VHfS₂Se₂ in P3̄m1, trigonal, lattice fixed to that of HfTaS₂Se₂ by PBEsol+DMFT => linear specific heat coefficient γ 24.954 mJ/(mol K²)
Co₂ThSiC in Cmcm, orthorhombic by r2SCAN meta-GGA => ΔE_hull 43 meV/atom, cohesive energy (E_coh) 5.99 eV/atom, electronic density of states at the Fermi level N(EF) 0.55 per eV per atom, band-structure Sommerfeld coefficient γ_band 6.50 mJ/(mol K²), density 9.23 g/cc, formation energy E_f calculated with spin–orbit coupling (SOC) -0.463 eV/atom
zirconium vanadium sulfide ZrV₂S in Cmcm, orthorhombic, lattice fixed to that of ZrTi₂S by PBEsol+DMFT => linear specific heat coefficient γ 6.508 mJ/(mol K²)
intermetallic BaGa₄ in I4/mmm, tetragonal by r2SCAN meta-GGA => ΔE_hull 0.0 meV/atom, cohesive energy (E_coh) 3.19 eV/atom, electronic density of states at the Fermi level N(EF) 0.25 per eV per atom, band-structure Sommerfeld coefficient γ_band 2.90 mJ/(mol K²), density 6.18 g/cc